We ran DFT (r2SCAN) on PtPdLa2O6 (C2/m) and found that its stiffness coefficient c46 is -9.7 GPa.
We ran DFT (r2SCAN) on NiLaSb (P63/mmc) and found that its stiffness coefficient c11 is 144 GPa, its stiffness coefficient c12 is 91.9 GPa, its stiffness coefficient c13 is 57.4 GPa, its stiffness coefficient c33 is 108 GPa and its stiffness coefficient c44 is 44.0 GPa.
When Ga4Au3PtCa2 (P-4m2) is calculated with DFT (r2SCAN), the stiffness coefficient c11 is 113 GPa, the stiffness coefficient c12 is 64.0 GPa, the stiffness coefficient c13 is 84.0 GPa, the stiffness coefficient c33 is 140 GPa, the stiffness coefficient c44 is 31.0 GPa and the stiffness coefficient c66 is 16.5 GPa.
When PdNi3O6 (R3) is calculated with r2SCAN+U, the stiffness coefficient c15 is 9.3 GPa.
When C14H18O12S2Zn (P-1) is calculated with r2SCAN+rVV10, the stiffness coefficient c45 is 4.0 GPa, the stiffness coefficient c46 is -1.9 GPa and the stiffness coefficient c56 is 2.0 GPa.
We ran DFT (r2SCAN) on YbNbO4 (C2/c) and found that its stiffness coefficient c11 is 245 GPa, its stiffness coefficient c12 is 85.1 GPa, its stiffness coefficient c13 is 165 GPa, its stiffness coefficient c22 is 245 GPa, its stiffness coefficient c23 is 84.8 GPa and its stiffness coefficient c33 is 276 GPa.
We ran DFT (r2SCAN) on YbP5 (P21/m) and found that its stiffness coefficient c11 is 72.1 GPa, its stiffness coefficient c12 is 34.2 GPa, its stiffness coefficient c13 is 24.1 GPa, its stiffness coefficient c22 is 150 GPa, its stiffness coefficient c23 is 20.9 GPa and its stiffness coefficient c33 is 137 GPa.
We ran DFT (r2SCAN) on Cu3P4O14 (P-1) and found that its stiffness coefficient c24 is 1.3 GPa, its stiffness coefficient c25 is -11.3 GPa, its stiffness coefficient c26 is 10.9 GPa, its stiffness coefficient c34 is 19.9 GPa, its stiffness coefficient c35 is -25.7 GPa and its stiffness coefficient c36 is -8.4 GPa.